Q: What does r²SCAN give for Ba₈Ta₁₆O₃₁ (No. 139)?
A: The cell volume (110 atoms) is 1502 Å³ and the volume per atom is 13.65 Å³.

Task: estimate the r²SCAN result for HfZrAs2 (P-3m1).
Answer: cell volume 161.0 Å³ and number of atoms in the cell 8